Simulation summary

We ran HSE06+SOC on electrons in Sc3IrO6 (space group R-3) and found that its thermopower S with 1e+18 carriers/cm³ at 600 K is -798 μV/K, its thermopower S with 1e+19 carriers/cm³ at 600 K is -599 μV/K, its thermopower S with 1e+20 carriers/cm³ at 600 K is -401 μV/K and its thermopower S with 1e+21 carriers/cm³ at 600 K is -201 μV/K.
We ran HSE06+SOC on electrons in Li4P2S6 (space group P-3m1) and found that its thermopower S with 1e+18 carriers/cm³ at 600 K is -653 μV/K, its thermopower S with 1e+19 carriers/cm³ at 600 K is -455 μV/K, its thermopower S with 1e+20 carriers/cm³ at 600 K is -263 μV/K and its thermopower S with 1e+21 carriers/cm³ at 600 K is -101 μV/K.
When holes in LiSrSb (space group Pnma) is calculated with r²SCAN+SOC (remark: The undoped crystal's own electrons and holes change the coefficient by 10 μV/K or more up to 10¹⁸ per cm³ at 900 K, and the second set's often at heavier doping and lower temperature too. Those values hang on the gap, and on giving electrons and holes the same relaxation time. r2SCAN usually makes a gap too narrow. HSE06 gives these bands a gap of 1.01 eV), the thermopower S with 1e+18 carriers/cm³ at 600 K is 468 μV/K, the thermopower S with 1e+19 carriers/cm³ at 600 K is 279 μV/K and the thermopower S with 1e+20 carriers/cm³ at 600 K is 129 μV/K.
When holes in Zn2InO2(PO4) (space group C2/c) is calculated with r²SCAN+SOC, the thermopower S with 1e+18 carriers/cm³ at 600 K is 783 μV/K, the thermopower S with 1e+19 carriers/cm³ at 600 K is 584 μV/K, the thermopower S with 1e+20 carriers/cm³ at 600 K is 386 μV/K and the thermopower S with 1e+21 carriers/cm³ at 600 K is 192 μV/K.
When holes in Cu3PS4 (space group Pmn2_1) is calculated with r²SCAN+SOC (remark: The undoped crystal's own electrons and holes change the coefficient by 10 μV/K or more up to 10¹⁸ per cm³ at 900 K, and the second set's often at heavier doping and lower temperature too. Those values hang on the gap, and on giving electrons and holes the same relaxation time. r2SCAN usually makes a gap too narrow. HSE06 gives these bands a gap of 2.24 eV), the thermopower S with 1e+18 carriers/cm³ at 600 K is 689 μV/K, the thermopower S with 1e+19 carriers/cm³ at 600 K is 492 μV/K, the thermopower S with 1e+20 carriers/cm³ at 600 K is 299 μV/K and the thermopower S with 1e+21 carriers/cm³ at 600 K is 137 μV/K.
We ran r²SCAN+SOC on holes in wurtz-stannite AgCd2GaSe4 (space group Pmn2_1) (remark: The undoped crystal's own electrons and holes change the coefficient by 10 μV/K or more up to 10¹⁸ per cm³ at 900 K, and the second set's often at heavier doping and lower temperature too. Those values hang on the gap, and on giving electrons and holes the same relaxation time. r2SCAN usually makes a gap too narrow. HSE06 gives these bands a gap of 1.46 eV) and found that its thermopower S with 1e+18 carriers/cm³ at 600 K is 601 μV/K, its thermopower S with 1e+19 carriers/cm³ at 600 K is 404 μV/K, its thermopower S with 1e+20 carriers/cm³ at 600 K is 222 μV/K and its thermopower S with 1e+21 carriers/cm³ at 600 K is 87 μV/K.
We ran HSE06+SOC on holes in ScAl2CON (space group R-3m) and found that its thermopower S with 1e+18 carriers/cm³ at 600 K is 578 μV/K, its thermopower S with 1e+19 carriers/cm³ at 600 K is 380 μV/K, its thermopower S with 1e+20 carriers/cm³ at 600 K is 182 μV/K and its thermopower S with 1e+21 carriers/cm³ at 600 K is 30 μV/K.
We ran r²SCAN+SOC on holes in CaAgBiF6 (space group P4_2nm) (remark: The holes are so heavy that they may hop rather than move in bands, which the calculation assumes) and found that its thermopower S with 1e+18 carriers/cm³ at 600 K is 820 μV/K, its thermopower S with 1e+19 carriers/cm³ at 600 K is 621 μV/K, its thermopower S with 1e+20 carriers/cm³ at 600 K is 422 μV/K and its thermopower S with 1e+21 carriers/cm³ at 600 K is 220 μV/K.
When electrons in CdSO4 (space group Cmcm) is calculated with r²SCAN+SOC, the thermopower S with 1e+18 carriers/cm³ at 600 K is -479 μV/K, the thermopower S with 1e+19 carriers/cm³ at 600 K is -284 μV/K and the thermopower S with 1e+20 carriers/cm³ at 600 K is -113 μV/K.
We ran HSE06+SOC on electrons in Ba2Sc2(B2O5)(BO3)2 (space group C2/c) and found that its thermopower S with 1e+18 carriers/cm³ at 600 K is -682 μV/K, its thermopower S with 1e+19 carriers/cm³ at 600 K is -483 μV/K, its thermopower S with 1e+20 carriers/cm³ at 600 K is -285 μV/K and its thermopower S with 1e+21 carriers/cm³ at 600 K is -80 μV/K.
We ran HSE06+SOC on holes in AgGa(SO4)2 (space group C2/m) (remark: The holes are so heavy that they may hop rather than move in bands, which the calculation assumes) and found that its thermopower S with 1e+18 carriers/cm³ at 600 K is 806 μV/K, its thermopower S with 1e+19 carriers/cm³ at 600 K is 608 μV/K, its thermopower S with 1e+20 carriers/cm³ at 600 K is 409 μV/K and its thermopower S with 1e+21 carriers/cm³ at 600 K is 208 μV/K.
When holes in BaMgH4 (space group Cmcm) is calculated with HSE06+SOC, the thermopower S with 1e+18 carriers/cm³ at 600 K is 510 μV/K, the thermopower S with 1e+19 carriers/cm³ at 600 K is 314 μV/K, the thermopower S with 1e+20 carriers/cm³ at 600 K is 138 μV/K and the thermopower S with 1e+21 carriers/cm³ at 600 K is 42 μV/K.